Calculated properties

With r2SCAN+rVV10, we obtain for GaTi2Te4 [C2/m, No. 12] a Fermi-level DOS including spin-orbit effects of 0.51 per eV per atom. With r2SCAN+rVV10, we obtain for LaPdBi [P63mc, No. 186] a Fermi-level DOS including spin-orbit effects of 0.09 per eV per atom.